Simulation summary

| Crystal | Space group | Functional | Energy given off in reacting with ice [eV per molecule] |
|---|---|---|---|
| orthorhombic MgVO₃ | Cmcm, orthorhombic | r²SCAN+U | 0.30 |